First-principles data

| Formula | Space group | Theory | Result |
|---|---|---|---|
| tetragonal intermetallic LaCu₄ | I4/mmm, no. 139 | HSE12 | unit cell volume 174.6 Å³; number of atoms in the cell 10 |
| orthorhombic Nb₂VSi₆ (niobium vanadium silicide) | C222, no. 21 | PBEsol | cell volume 248.3 Å³; number of formula units Z 2 |
| vacancy-ordered double perovskite cesium hexachlorostannate(IV) | Fm3̄m, no. 225 | SCAN | conventional cell volume (36 atoms) 1116 Å³ |
| cubic intermetallic InNbCu₄ | F4̄3m, no. 216 | MS0 | cell volume (24 atoms) 331.1 Å³; volume per atom 13.80 Å³ |